Simulation summary

Formula, Space group, Method, Remark, Result
HfPt8, I4/mmm, r2SCAN, -, nearest neighbours (Pt–Pt) 2.77 Å; nearest neighbours (Hf–Pt) 2.79 Å
"Hg0.5Cd0.5Se/AlSb heterojunction, coherently strained to (110)-oriented InAs", -, HSE06 + spin-orbit coupling, this method failed a lab check: barrier for electrons, electron barrier from the first layer into the second 1.616 eV
Bi2CaO5, "Cmcm, #63", r2SCAN, -, states at the Fermi level 0.26 per eV per atom
Ga6FeY4Ge6, "Im-3m, #229", r2SCAN, -, highest NQR line (Ga) 12.2 MHz; field gradient Vzz (Ge) 1.05 ×10²¹ V/m²; field gradient's asymmetry (Ge) 0.00; quadrupole coupling size (Ge) 4.98 MHz; highest NQR line (Ge) 0.831 MHz